SiO₂ (100) (P4₁2₁2)/cubic SrO (100) junction, coincidence cell 2 by r2SCAN+rVV10 with HSE06 band edges => valence offset (film less substrate) -1.55 eV, conduction offset (film less substrate) 1.23 eV
AgIn₃K₂Se₆ in C2/c by r2SCAN+rVV10 => electrons per atom (filled shells, In 5p) 1.6, electrons per atom (filled shells, Se 4p) 4.7, band centre from the valence band top (filled shells, Se 4p) -1.89 eV
tetragonal MgF₂ (100) contacted by cubic ZrN (100) by r2SCAN+rVV10 with HSE06 band edges (remark: this method failed a lab check: a barrier's change between two metals on one substrate) => electron barrier 1.49 eV, hole barrier 8.14 eV
CsLaO₄Ti in P2₁/m by r²SCAN => hole mass (along b) 7.9 m_e, hole mass (at 4° from a) 16 m_e